We ran DFT-r2SCAN on Dy3Si2O6Cl5 (#12) and found that its per-atom electron population of the occupied Cl(3p) states is 5.5 and its mean energy of the filled chlorine 3p states measured from the valence band edge is -1.18 eV.
When ScHf2Ni4Ge4 (Immm) is calculated with DFT-r2SCAN, the single-crystal elastic constant C44 is 91.5 GPa, the single-crystal elastic constant C55 is 88.0 GPa and the single-crystal elastic constant C66 is 104 GPa.
We ran r²SCAN + spin-orbit coupling on holes in delafossite CuTaN2 (#166) (remark: The undoped crystal's own electrons and holes change the coefficient by 10 μV/K or more up to 10¹⁸ per cm³ at 600 K and up to 10¹⁹ at 900 K, and the second set's often at heavier doping and lower temperature too. Those values hang on the gap, and on giving electrons and holes the same relaxation time. r2SCAN usually makes a gap too narrow. HSE06 gives these bands a gap of 1.45 eV) and found that its Seebeck coefficient at 600 K and a carrier concentration of 1e+18 cm⁻³ is 508 μV K⁻¹, its Seebeck coefficient at 600 K and a carrier concentration of 1e+19 cm⁻³ is 330 μV K⁻¹, its Seebeck coefficient at 600 K and a carrier concentration of 1e+20 cm⁻³ is 203 μV K⁻¹ and its Seebeck coefficient at 600 K and a carrier concentration of 1e+21 cm⁻³ is 142 μV K⁻¹.
When Al and Mg on each other's sites in Mg2Rh5AlB2 (P4/mbm) (charge: 0) is calculated with DFT-r2SCAN, the total energy change on exchanging the positions of two nearby atoms is 1.23 eV.
When Fe2CrGe (#216) is calculated with DFT-HSE06, the calculated spin-resolved band gap (one channel) is 0.31 eV.
We ran DFT-r2SCAN on BaCu5Si2 (Immm) and found that its wavelength of the reflectance dip is 510 nm and its reflectance R(λ_dip) is 38 %.
When a neutral Ni_{Ru} center in Ru2Co3NiAl6 (#47) (24-atom cell, from the pure elements) is calculated with DFT-HSE06 (remark: doubtful: it includes the strain energy of another functional's geometry), the energy of formation is 0.53 eV.
When Na2H2ClF3 (#6) (+4.5% biaxial strain in the (001) plane) is calculated with DFT-PBEsol, the lowest ω_opt(Γ) (< 0 if imaginary) is 55.20 cm^-1.